Simulation summary

VCo₂Zn (Fm3̄m, No. 225) by PBE => unit-cell volume 188.3 Å³, number of formula units Z 4
WTaNbC3 (P3m1) by MACE-MPA-0 (machine-learned potential) => unit-cell volume (Z = 1) 66.24 Å³, volume per atom 11.04 Å³
TaMo₂Cu₆Al₃ (Cmmm, No. 65) by PBEsol => unit-cell volume (24 atoms) 315.7 Å³
ordered CuGa₀.₂Al₀.₈ (P4/mmm, No. 123) by PBEsol => unit-cell volume (10 atoms) 131.0 Å³, volume per atom 13.10 Å³